DFT results

[MACE-MPA-0 (machine-learned potential)] CdInSbS in Cm: highest Γ-point phonon frequency of the simulation cell = 255.1 cm⁻¹
[r2SCAN meta-GGA] KRbLaBiSe4 in P2/m: highest Γ-point phonon frequency of the simulation cell = 167.3 cm⁻¹, mixing energy relative to Rb2LaBiSe4 and K2LaBiSe4 in the P2/m structure = 6.419 meV/atom